Calculated properties

Q: What does r2SCAN+rVV10 give for NH₄PH₂Se₂ in Cmme?
A: The electron density-of-states effective mass is 1.4 m_e, the effective density of states for electrons at room temperature is 4e+19 cm⁻³, the energy difference between the first and second conduction bands is 0.77 eV, the hole effective mass is 0.57 m_e, the density of states effective mass of holes is 1.2 m_e and the 300 K effective density of valence-band states NV is 3.3e+19 cm⁻³.

Q: What does DFT (r2SCAN) give for Ba₃Cr₂H₁₂ in P3̄m1?
A: The electron density-of-states effective mass is 3.9 m_e, the effective density of states for electrons at room temperature is 1.9e+20 cm⁻³, the spacing of the two lowest conduction bands in the spin channel of the CBM is 0.16 eV, the hole effective mass is 39 m_e, the density of states effective mass of holes is 23 m_e and the 300 K effective density of valence-band states NV is 2.8e+21 cm⁻³.

Task: estimate the r2SCAN+rVV10 result for Rb2Ga2P2S9 in Pmn21.
Answer: electron density-of-states effective mass 3.3 m_e, effective density of states for electrons at room temperature 1.5e+20 cm⁻³, energy difference between the first and second conduction bands 0.00 eV, hole effective mass 3.1 m_e, density of states effective mass of holes 4.4 m_e and 300 K effective density of valence-band states NV 2.3e+20 cm⁻³

Task: estimate the r2SCAN+U result for MgFe₄(PO₄)₄ in Pm.
Answer: electron density-of-states effective mass 13 m_e, effective density of states for electrons at room temperature 1.2e+21 cm⁻³, spacing of the two lowest conduction bands in the spin channel of the CBM 0.06 eV, energy distance to the bottom of the conduction band of opposite spin 2.25 eV, density of states effective mass of holes 17 m_e and 300 K effective density of valence-band states NV 1.8e+21 cm⁻³

Q: What does DFT (r2SCAN) give for Li3Cr2NpS6 in C2/m?
A: The electron density-of-states effective mass is 3.0 m_e, the effective density of states for electrons at room temperature is 1.3e+20 cm⁻³, the spacing of the two lowest conduction bands in the spin channel of the CBM is 0.00 eV, the hole effective mass is 4.0 m_e, the density of states effective mass of holes is 5.4 m_e and the 300 K effective density of valence-band states NV is 3.1e+20 cm⁻³.

Q: What does DFT (r2SCAN) give for CuGaTeS in I2₁2₁2₁?
A: The electron density-of-states effective mass is 0.13 m_e, the effective density of states for electrons at room temperature is 1.2e+18 cm⁻³, the energy difference between the first and second conduction bands is 1.26 eV, the hole effective mass is 0.64 m_e, the density of states effective mass of holes is 0.70 m_e and the 300 K effective density of valence-band states NV is 1.5e+19 cm⁻³.

Task: estimate the DFT (r2SCAN) result for Rb2PbCdF6 in Fm-3m.
Answer: electron density-of-states effective mass 1.8 m_e, effective density of states for electrons at room temperature 6e+19 cm⁻³, energy difference between the first and second conduction bands 1.74 eV, hole effective mass 0.92 m_e, density of states effective mass of holes 2.5 m_e and 300 K effective density of valence-band states NV 9.8e+19 cm⁻³

Q: What does r2SCAN+rVV10 give for RbAuTe in Pmma?
A: The electron density-of-states effective mass is 0.58 m_e, the effective density of states for electrons at room temperature is 1.1e+19 cm⁻³, the energy difference between the first and second conduction bands is 0.99 eV, the hole effective mass is 0.62 m_e, the density of states effective mass of holes is 0.75 m_e and the 300 K effective density of valence-band states NV is 1.6e+19 cm⁻³.

Q: What does r2SCAN+rVV10 give for phosphorus(V) chloride in P4/n?
A: The electron density-of-states effective mass is 4.2 m_e, the effective density of states for electrons at room temperature is 2.2e+20 cm⁻³, the energy difference between the first and second conduction bands is 0.00 eV, the hole effective mass is 4.9 m_e, the density of states effective mass of holes is 5.5 m_e and the 300 K effective density of valence-band states NV is 3.2e+20 cm⁻³.

Q: What does DFT (r2SCAN) give for CaPtF₅ in C2/c?
A: The electron density-of-states effective mass is 6.2 m_e, the effective density of states for electrons at room temperature is 3.9e+20 cm⁻³, the spacing of the two lowest conduction bands in the spin channel of the CBM is 0.19 eV, the hole effective mass is 1.3 m_e, the density of states effective mass of holes is 6.0 m_e and the 300 K effective density of valence-band states NV is 3.7e+20 cm⁻³.

Task: estimate the DFT (r2SCAN) result for KCuF₅ in Immm.
Answer: electron density-of-states effective mass 4.8 m_e, effective density of states for electrons at room temperature 2.6e+20 cm⁻³, spacing of the two lowest conduction bands in the spin channel of the CBM 0.49 eV, hole effective mass 0.61 m_e, density of states effective mass of holes 3.9 m_e and 300 K effective density of valence-band states NV 1.9e+20 cm⁻³

Q: What does r2SCAN+rVV10 give for C₂₈H₂₆Cl₆N₄Pt in P1̄?
A: The electron density-of-states effective mass is 13 m_e, the effective density of states for electrons at room temperature is 1.2e+21 cm⁻³, the energy difference between the first and second conduction bands is 0.07 eV, the hole effective mass is 9.9 m_e, the density of states effective mass of holes is 7.3 m_e and the 300 K effective density of valence-band states NV is 5e+20 cm⁻³.